Computed values

tetragonal CeSb [#123]; r2SCAN+rVV10; band centre from the Fermi level (filled shells, Sb 5p): -2.67 eV
Ba2GeN2 [Cmce], at 300 K; r²SCAN (remark: metallic, and in good metals electrons carry most of the heat; the lattice part leaves out scattering by electrons, so may be too high); lattice thermal conductivity (a): 1.5 W/(m K); lattice thermal conductivity (b): 1.2 W/(m K); lattice thermal conductivity (c): 1.1 W/(m K)